Calculated properties

Mo₃W (Fm-3m) / PBEsol / αV/3 (300 K): 4.823 ppm/°C / Grüneisen coefficient at a temperature of 300 K: 1.663 / Cp(300 K): 95.28 J/(mol K) / S at 298.15 K: 118.56 J/(mol K)
Li₃CrO₂F₂ (R-3m) / harmonic phonons (r²SCAN+U, with PBEsol+U's Born charges) / imaginary soft-mode frequency from r2SCAN with a Hubbard U correction (most negative value, 0 if none): 0 cm^-1 / maximum phonon frequency (r2SCAN+U): 704 cm^-1 / average phonon frequency (r2SCAN+U): 364 cm^-1 / first phononic bandgap edge ratio f_upper/f_lower from r2SCAN+U (1 when there is no gap): 1 / r2SCAN+U ZPE: 67.7 meV/atom / lattice vibrational entropy at 298 K from r²SCAN+U harmonic phonons: 128.0 J/(mol K)
tetragonal lanthanum oxyfluoride (LaOF) / PBEsol, quasi-harmonic to first order, at constant pressure / heat capacity at constant pressure at 300 K by PBEsol: 67.2 J/(mol K)
rock-salt hafnium carbide (HfC) (Fm-3m) / PET-OMAD-S (machine-learned potential) / αV/3 (300 K): 6.679 ppm/°C / Grüneisen coefficient at a temperature of 300 K: 1.751 / Cp(300 K): 38.76 J/(mol K) / S at 298.15 K: 41.58 J/(mol K); vs experiment: linear thermal expansion coefficient 6.59 10⁻⁶/K (fcc), heat capacity 37.4 J/(mol K) (B1), standard entropy 41.173 J/(mol K) (298 K)